r2SCAN with HSE06 band edges run on BaZn3V2O8(OH)2 (R-3m), V on Zn's site (remark: By its imaginary polar vibration the perfect crystal would distort at 0 K, and these numbers are for the undistorted form) finished: ZPL energy for electron capture by the +2 charge state = 2.60 eV, lattice relaxation energy for electron capture by the +2 charge state = 1.25 eV, average phonon energy for electron capture in charge state +2 = 84 meV, classical nonradiative multiphonon (NMP) barrier for electron capture in charge state +2 = 0.37 eV, peak emission energy E_em for electron capture at charge +2 (if radiative) = 1.36 eV, emission linewidth at room temperature for electron capture by the +2 charge state = 0.79 eV
hybrid DFT (HSE06) run on α-Si3N4 (P31c), B on Si's site, site 6c at 0.09 0.83 0.29 (remark: further charges may be stable) finished: ZPL energy for electron capture by the 0 charge state = 5.22 eV, lattice relaxation energy for electron capture by the 0 charge state = 0.83 eV, average phonon energy for electron capture in charge state 0 = 93 meV, Huang–Rhys factor (lower bound) for electron capture in the 0 charge state = 9.0, classical nonradiative multiphonon (NMP) barrier for electron capture in charge state 0 = 5.76 eV, peak emission energy E_em for electron capture at charge 0 (if radiative) = 4.39 eV
r2SCAN with HSE06 band edges run on spinel zinc thioaluminate, S antisite on the Zn site (S_Zn) finished: zero-phonon line for hole capture in charge state -1 = 2.09 eV, reorganisation energy λ for hole capture by a centre of charge -1 = 1.00 eV, average phonon energy for hole capture in charge state -1 = 22 meV, Huang–Rhys factor S (lower bound, hole capture, q = -1) = 46.2, classical barrier for nonradiative hole capture in charge state -1 = 0.30 eV, peak emission energy E_em for hole capture at charge -1 (if radiative) = 1.09 eV
r2SCAN with HSE06 band edges run on SrSc₂Se₄O₁₂ (P-1, no. 2), Sm dopant on a Sr site (Sm_Sr) finished: zero-phonon line for hole capture in charge state -1 = 2.89 eV, reorganisation energy λ for hole capture by a centre of charge -1 = 1.25 eV, average phonon energy for hole capture in charge state -1 = 57 meV, Huang–Rhys factor S (lower bound, hole capture, q = -1) = 22.1, classical barrier for nonradiative hole capture in charge state -1 = 0.54 eV, peak emission energy E_em for hole capture at charge -1 (if radiative) = 1.64 eV
r2SCAN+rVV10 with HSE06 band edges run on 1T-zirconium diselenide (P-3m1, no. 164), Nb dopant on a Zr site (Nb_Zr) finished: zero-phonon line for hole capture in charge state 0 = 0.50 eV, reorganisation energy λ for hole capture by a centre of charge 0 = 0.21 eV, peak emission energy E_em for hole capture at charge 0 (if radiative) = 0.29 eV, emission FWHM at room temperature for hole capture in charge state 0 = 0.25 eV
r2SCAN with HSE06 band edges run on hexagonal zinc sulfide, S antisite on the Zn site (S_Zn) finished: zero-phonon line for hole capture in charge state -1 = 1.95 eV, reorganisation energy λ for hole capture by a centre of charge -1 = 0.82 eV, average phonon energy for hole capture in charge state -1 = 20 meV, Huang–Rhys factor S (lower bound, hole capture, q = -1) = 40.2, classical barrier for nonradiative hole capture in charge state -1 = 0.39 eV, peak emission energy E_em for hole capture at charge -1 (if radiative) = 1.13 eV
r2SCAN with HSE06 band edges run on Ti2Ni2GaSb (I-42d), N on Sb's site (remark: further charges may be stable) finished: zero-phonon line for hole capture in charge state -1 = 0.51 eV, reorganisation energy λ for hole capture by a centre of charge -1 = 0.13 eV, average phonon energy for hole capture in charge state -1 = 25 meV, classical barrier for nonradiative hole capture in charge state -1 = 0.26 eV, peak emission energy E_em for hole capture at charge -1 (if radiative) = 0.38 eV, emission FWHM at room temperature for hole capture in charge state -1 = 0.20 eV
r2SCAN with HSE06 band edges run on Hg₂SrO₂Cl₂ (P2₁/c, no. 14), N dopant on an O site (N_O), atomic position 4e: 0.33, 0.08, 1.0 finished: zero-phonon line for hole capture in charge state -1 = 1.79 eV, reorganisation energy λ for hole capture by a centre of charge -1 = 0.84 eV, average phonon energy for hole capture in charge state -1 = 23 meV, Huang–Rhys factor S (lower bound, hole capture, q = -1) = 37.0, classical barrier for nonradiative hole capture in charge state -1 = 0.27 eV, peak emission energy E_em for hole capture at charge -1 (if radiative) = 0.95 eV
r2SCAN+rVV10 with HSE06 band edges run on Cd₂HgSeS₂ (Cmc2₁, no. 36), vacant Hg site (Va_Hg) (remark: further charges may be stable) finished: ZPL energy for electron capture by the -1 charge state = 0.63 eV, lattice relaxation energy for electron capture by the -1 charge state = 0.56 eV, average phonon energy for electron capture in charge state -1 = 15 meV, Huang–Rhys factor (lower bound) for electron capture in the -1 charge state = 38.0, classical nonradiative multiphonon (NMP) barrier for electron capture in charge state -1 = 0.00 eV
r2SCAN with HSE06 band edges run on tellurium dioxide (Fdd2, no. 43), vacant O site (Va_O) (remark: further charges may be stable) finished: ZPL energy for electron capture by the +1 charge state = 2.53 eV, lattice relaxation energy for electron capture by the +1 charge state = 0.83 eV, average phonon energy for electron capture in charge state +1 = 54 meV, classical nonradiative multiphonon (NMP) barrier for electron capture in charge state +1 = 0.87 eV, peak emission energy E_em for electron capture at charge +1 (if radiative) = 1.70 eV, emission linewidth at room temperature for electron capture by the +1 charge state = 0.56 eV
r2SCAN with HSE06 band edges run on Li₂Rb₂SiO₄ (P-1, no. 2), O self-interstitial (Oᵢ) finished: zero-phonon line for hole capture in charge state -1 = 3.36 eV, reorganisation energy λ for hole capture by a centre of charge -1 = 2.58 eV
r2SCAN+rVV10 with HSE06 band edges run on molybdenum sulfide selenide (P-6m2, no. 187), Se antisite on the Mo site (Se_Mo), 1a (0, 0, 0) (remark: further charges may be stable) finished: zero-phonon line for hole capture in charge state -1 = 0.67 eV, reorganisation energy λ for hole capture by a centre of charge -1 = 0.03 eV, peak emission energy E_em for hole capture at charge -1 (if radiative) = 0.64 eV, emission FWHM at room temperature for hole capture in charge state -1 = 0.09 eV